We ran r2SCAN meta-GGA on CeCo4B4-type DyRh₄B₄ and found that its E_above_hull is 16 meV/atom, its density of states at the Fermi level is 0.47 per eV per atom, its bare electronic specific heat coefficient γ is 9.99 mJ/(mol K²) and its mass per unit volume is 9.84 g cm⁻³. We ran r2SCAN, quasi-harmonic to first order, at constant pressure, with the electrons' part, if any on rhombohedral CaZr₄As₅ (space group No. 166) and found that its Cp(300 K) from r2SCAN is 242 J/(mol K). We ran PBEsol+DMFT on orthorhombic Ta₃W₂Mo₂ (space group No. 69) and found that its Sommerfeld coefficient γ is 9.786 mJ/(mol K²). We ran r2SCAN meta-GGA on Ag3Mo2O8 (space group Cmce) and found that its E_above_hull is 31 meV/atom, its cohesive energy is 4.63 eV/atom, its density of states at the Fermi level is 0.19 per eV per atom, its bare electronic specific heat coefficient γ is 5.9 mJ/(mol K²) and its mass per unit volume is 5.52 g cm⁻³. We ran r2SCAN meta-GGA on orthorhombic Er₃CrS₆ (space group No. 58) and found that its vibrational contribution to the entropy at 50 K is 26 J/(mol K), its vibrational contribution to the entropy at 100 K is 87 J/(mol K), its vibrational contribution to the entropy at 200 K is 205 J/(mol K), its vibrational contribution to the entropy at 298 K is 292 J/(mol K), its vibrational contribution to the entropy at 600 K is 457 J/(mol K) and its vibrational contribution to the entropy at 1000 K is 583 J/(mol K). We ran r2SCAN meta-GGA on tetragonal CaY₂AlO (space group No. 123) and found that its E_above_hull is 26 meV/atom, its cohesive energy is 4.82 eV/atom, its density of states at the Fermi level is 0.39 per eV per atom, its bare electronic specific heat coefficient γ is 4.60 mJ/(mol K²) and its mass per unit volume is 4.08 g cm⁻³. We ran PBEsol+DMFT on hexagonal barium ruthenate (BaRuO3) (space group No. 186) (under biaxial strain of -3% in the (101̄0) plane) and found that its Sommerfeld coefficient γ is 36.580 mJ/(mol K²). When tetragonal zirconium germanate (ZrGeO4) (space group No. 88) (under 10 GPa) is calculated with PET-OMAD-S (machine-learned potential), the lowest optical-branch frequency at the BZ center (negative for an imaginary mode) is 161.1 cm⁻¹, the mean linear expansion coefficient α at room temperature is 3.473 ×10⁻⁶ K⁻¹, the Grüneisen γ(300 K) is 0.923, the isobaric heat capacity at room temperature is 106.08 J/(mol K) and the absolute entropy at 298.15 K is 92.64 J/(mol K). When monoclinic BaAu₄Sn₄ (space group No. 12) is calculated with r2SCAN meta-GGA, the E_above_hull is 59 meV/atom, the cohesive energy is 3.55 eV/atom, the density of states at the Fermi level is 0.44 per eV per atom, the bare electronic specific heat coefficient γ is 9.36 mJ/(mol K²), the mass per unit volume is 9.83 g cm⁻³ and the formation energy E_f calculated with spin–orbit coupling (SOC) is -0.361 eV/atom. When Sm7Rh3 (space group P63mc) is calculated with r2SCAN meta-GGA, the density of states at the Fermi level is 0.90 per eV per atom, the bare electronic specific heat coefficient γ is 21.1 mJ/(mol K²), the mass per unit volume is 8.36 g cm⁻³ and the total mag. moment w/o 4f contribution is 0.43 μB per formula unit. We ran PBEsol+DMFT on orthorhombic Pd₆NiAl₂ (space group No. 69) and found that its Sommerfeld coefficient γ is 21.933 mJ/(mol K²). When BaHo2PdO5 (space group P4/mbm) is calculated with r2SCAN meta-GGA, the isochoric heat capacity CV at T = 50 K is 43.2 J/(mol K), the isochoric heat capacity CV at T = 100 K is 100.8 J/(mol K), the isochoric heat capacity CV at T = 200 K is 160.2 J/(mol K), the isochoric heat capacity CV at T = 298 K is 187.2 J/(mol K), the isochoric heat capacity CV at T = 600 K is 213.3 J/(mol K) and the isochoric heat capacity CV at T = 1000 K is 220.5 J/(mol K).